{"compound": "V3Rh2Pt", "space_group": "Imma, No. 74", "method": "r²SCAN", "mean V Bader volume [Å^3]": 9.8, "mean Rh Bader volume [Å^3]": 16.9, "mean Pt Bader volume [Å^3]": 18.9}
{"compound": "Mg2ZrRh2", "space_group": "Cmmm, No. 65", "method": "r²SCAN", "mean Mg Bader volume [Å^3]": 11.2, "mean Zr Bader volume [Å^3]": 12.5, "mean Rh Bader volume [Å^3]": 29.2}